compound & space group & system & method & lowest optical phonon at the zone centre (negative if imaginary) [cm⁻¹] & mean electronic relative permittivity & long-wavelength refractive index (mean over directions) \\
\hline
BaSrHf2O6 & R3 & +1.5% shear strain between [0001] and [11-20] & DFT-r2SCAN & 103.2 & 3.733 & 1.932 \\